DFT-r2SCAN run on intermetallic Co₂NiRh (space group Pmma) finished: Im ε_inter at ħω = 0.5 eV = 88, Im ε_inter at ħω = 0.75 eV = 58, Im ε_inter at ħω = 1 eV = 47, Im ε_inter at ħω = 1.25 eV = 39, Im ε_inter at ħω = 1.5 eV = 33, Im ε_inter at ħω = 2 eV = 25
DFT-r2SCAN run on CdLi₂S₄Si (space group Pmn2₁), 600 K finished: lattice thermal conductivity = 2.3 W/(m K), phonon thermal conductivity of the isotopically pure crystal = 2.3 W/(m K), lattice thermal conductivity at a grain size of 100 nm = 1.4 W/(m K), lattice thermal diffusivity α_L = 1.2 mm²/s, isochoric heat capacity per unit volume = 1.92 MJ/(m³ K), heat-capacity-weighted relative anharmonic linewidth (% of phonon frequency) = 4.0
PBEsol+DMFT run on Ti8CoPd3 (space group P4/mmm), +3% biaxial strain in the (110) plane finished: largest local d moment surviving at long times in the paramagnet = 0.372 Bohr magnetons, largest instantaneous d-electron local moment = 1.669 Bohr magnetons, quasiparticle mass enhancement = 1.270
r2SCAN+rVV10 run on Ca2CdSb2 (space group Pnma) finished: shear modulus of elasticity = 25.7 GPa, Young's modulus E = 62.9 GPa, ν = 0.22, D_calc = 4.95 g/cm3, bulk modulus (K) = 34.0 GPa, universal anisotropy index A^U = 0.81
r2SCAN+rVV10 run on hafnium digermanide (010) [Cmcm]/cadmium oxide (100) [Fm3̄m] interface (remark: this method failed a lab check: work of separation) finished: W_sep = 2.65 J m⁻²
MACE-MPA-0 (machine-learned potential) run on NO₂Zr₅(100) surface (space group C2/c), 10.1 Å thick finished: surface formation energy = 1.75 J m⁻²
r2SCAN+rVV10 run on BBeH₂O₅Y (space group P2₁) finished: formation energy = -2.54 eV per atom
DFT-r2SCAN run on L12 InPt₃ finished: phonon free energy at 50 K = 20 meV atom⁻¹, phonon free energy at 100 K = 14 meV atom⁻¹, phonon free energy at 200 K = -13 meV atom⁻¹, phonon free energy at 298 K = -51 meV atom⁻¹, phonon free energy at 600 K = -213 meV atom⁻¹, phonon free energy at 1000 K = -487 meV atom⁻¹